DFT results

Calculations on Cd2SSe in Cm with PBEsol yield a cell volume V (16 atoms) of 423.7 Å³.
Calculations on Ni2NH in P-4m2, no. 115 with PET-OMAD-S (machine-learned potential) yield a cell volume V of 31.93 Å³ and a number of atoms in the cell of 4.
With r2SCAN+rVV10, we obtain for Li3CdAsSe in R-3m, no. 166 a volume of the unit cell (hexagonal axes, 36 atoms) of 693.0 Å³.
Calculations on Be3AlN3 in R3m, no. 160 with r2SCAN yield a unit-cell volume (hexagonal axes) of 165.1 Å³, a number of atoms in the cell of 21 and a volume per atom of 7.860 Å³.
Calculations on NbZnI4 in C2/m, no. 12 with r2SCAN+D3(BJ) yield a volume of the conventional unit cell of 378.6 Å³, a number of formula units Z of 2 and a volume per atom of 31.55 Å³.
Calculations on TiSi2 in Fm-3m, no. 225 with LDA yield a volume of the conventional unit cell (Z = 4) of 198.2 Å³.
With PBE, we obtain for Rb2CrS4 in C2/m, no. 12 a volume of the unit cell of 881.4 Å³ and a number of atoms in the cell of 28.
With PBE, we obtain for hexagonal TaSi2 a cell volume (9 atoms) of 132.4 Å³.
With HSE06, we obtain for BaBON in R-3c a unit cell volume (hexagonal axes) of 1083 Å³ and a number of atoms in the cell of 72.
With r2SCAN, we obtain for Mg5HfAg4 in P4/mmm, no. 123 a volume of the conventional unit cell (10 atoms) of 187.4 Å³.
Calculations on CsFeF3 in C2/c, no. 15 with r2SCAN yield a volume of the conventional unit cell of 359.8 Å³ and a number of formula units Z of 4.
With PBEsol, we obtain for Ti3Pd7 in C2/m a cell volume (Z = 2) of 292.4 Å³ and a volume per atom of 14.62 Å³.
Calculations on NbIrCo in P63/mmc with PBEsol yield a conventional cell volume of 81.76 Å³ and a number of formula units Z of 2.
Calculations on LaFeAl4 in Pmma, no. 51 with PBEsol yield a cell volume V (12 atoms) of 214.4 Å³.
Calculations on NpAsS in P2_1/m, no. 11 with r2SCAN yield a unit cell volume (6 atoms) of 131.5 Å³.
Calculations on La2PtZn in Fm-3m, no. 225 with r2SCAN yield a unit cell volume (Z = 4) of 405.0 Å³.
With HISS, we obtain for W2MoCo3 in Pmm2, no. 25 a conventional cell volume (6 atoms) of 76.27 Å³.
Calculations on RuO2 in I41/amd with PBEsol yield a volume of the conventional unit cell of 141.4 Å³, a number of formula units Z of 4 and a volume per atom of 11.79 Å³.
With BLYP, we obtain for tetragonal scheelite BiVO4 in I41/a a unit cell volume (Z = 4) of 325.4 Å³.
With SevenNet-l3i5+D3(BJ) (machine-learned potential), we obtain for SrPbScBiO6 in R3 a unit cell volume (hexagonal axes, 30 atoms) of 426.5 Å³.
Calculations on IrSn2Pb2 in Pnc2, no. 30 with vdW-DF2 yield a cell volume of 296.2 Å³ and a number of atoms in the cell of 10.
With WC, we obtain for HfZrS4 in P-4m2, no. 115 a cell volume of 119.9 Å³ and a number of formula units Z of 1.
Calculations on Ru2TaNbC3 in P-1 with PBEsol yield a conventional cell volume (Z = 2) of 162.9 Å³.
Calculations on BaN6 in Fddd, no. 70 with B3LYP+SOC yield a cell volume of 1020 Å³ and a number of formula units Z of 8.